* non-crystalline (TiO<sub>2</sub>)<sub>0.56</sub>(SiO<sub>2</sub>)<sub>0.21</sub>(ZrO<sub>2</sub>)<sub>0.17</sub>(GeO<sub>2</sub>)<sub>0.06</sub>: r2SCAN with HSE06's shift (remark: a learned potential made the glass) computed Tauc band gap 4.246 eV, n at 633 nm 2.103